Rb₂Pd(NO₂)₂Cl₂ (Cmce) was studied in r2SCAN, where its bulk/shear modulus ratio equals 1.93, its longitudinal sound velocity equals 2.90 km/s, its transverse elastic wave velocity vt equals 1.61 km/s, its mean sound velocity vm equals 1.79 km/s, its Debye temperature TD equals 195 K and its theoretical minimum κL equals 0.46 W m⁻¹ K⁻¹.
Within r2SCAN, La4Ir2S (C2/m) (remark: metallic, and in good metals electrons carry most of the heat) is found to have a bulk/shear modulus ratio of 2.53, a longitudinal sound velocity of 3.01 km/s, a transverse elastic wave velocity vt of 1.53 km/s, a mean sound velocity vm of 1.72 km/s, a Debye temperature TD of 163 K and a theoretical minimum κL of 0.35 W m⁻¹ K⁻¹.